First-principles data

Cd₄HgSTe₄ in Imm2, orthorhombic by LDA -> unit cell volume (20 atoms) 631.5 Å³